DFT results

Task: estimate the r2SCAN meta-GGA result for HfZrTa2Sn2 (space group Fmm2).
Answer: volume of the conventional unit cell 503.5 Å³, number of atoms in the cell 24 and volume per atom 20.98 Å³